Computed values

r²SCAN run on monoclinic Ni₂Mg₂La [No. 12] finished: E_form = -0.20 eV/atom